| formula | space group | functional | conventional cell volume (5 atoms) [Å³] |
|---|---|---|---|
| NaYCdN2 | P-4m2 | DFT (PBEsol) | 98.38 |